Calculated properties

Within PBEsol, GaInN₂ [R-3m] is found to have a conventional cell volume (hexagonal axes) of 131.9 Å³, a number of formula units Z of 3 and a volume per atom of 10.99 Å³.
BaW₄B₄ [C2/m] was studied in r²SCAN, where its cell volume (36 atoms) equals 608.8 Å³ and its volume per atom equals 16.91 Å³.
Within SCAN+rVV10, orthorhombic PdSi is found to have a unit cell volume (8 atoms) of 115.8 Å³.
Within PET-OMAD-S (machine-learned potential), Ga2InNAs2 [Imm2] is found to have a unit cell volume (12 atoms) of 238.1 Å³.
Hf₂S₃ [C2/m] was studied in r²SCAN, where its cell volume equals 395.4 Å³, its number of formula units Z equals 4 and its volume per atom equals 19.77 Å³.
Ga₂GeSe [I-42d] was studied in PBEsol, where its volume of the conventional unit cell (Z = 4) equals 377.7 Å³.
ZrTaCN [P4/mmm] was studied in MACE-MPA-0 (machine-learned potential), where its volume of the conventional unit cell (Z = 1) equals 46.49 Å³.
Within r²SCAN, Ra₂AcTaO₆ [I4/m] is found to have a volume of the conventional unit cell of 347.0 Å³ and a number of formula units Z of 2.
Ag₃Cu₃Sn₂ [Pmm2] was studied in PBEsol, where its volume of the unit cell equals 129.1 Å³ and its number of formula units Z equals 1.
antifluorite Li₂Te was studied in r²SCAN+rVV10, where its unit cell volume (Z = 4) equals 273.5 Å³.
SrCuMnGe₂ [I-4m2] was studied in MACE-MPA-0 (machine-learned potential), where its unit-cell volume (Z = 2) equals 195.9 Å³ and its volume per atom equals 19.59 Å³.
Within r²SCAN+rVV10, CsFeCrF7 [P21] is found to have a cell volume V of 290.8 Å³, a number of formula units Z of 2 and a volume per atom of 14.54 Å³.
Within HSE06, NaAcS₂ [R-3m] is found to have a unit cell volume (hexagonal axes) of 329.0 Å³ and a number of atoms in the cell of 12.
Within PET-OMAD-S (machine-learned potential), CdGePAs [R3m] is found to have a volume of the unit cell (hexagonal axes) of 290.2 Å³ and a number of atoms in the cell of 12.
HfSc2Au [P4/mmm] was studied in HSE06, where its unit cell volume (Z = 1) equals 86.62 Å³.
Within PET-MAD-S 1.6 (machine-learned potential), In₃AlN₂As₂ [R3m] is found to have a unit cell volume (hexagonal axes) of 483.3 Å³ and a number of formula units Z of 3.